Compound	Space group	Functional	Density [g/cm³]	ΔE vs. competing phases [meV per atom]	Cohesive energy of the solid [eV atom⁻¹]
N$_2$H$_8$BeF$_4$	No. 62	r2SCAN+rVV10	1.78	-14	3.88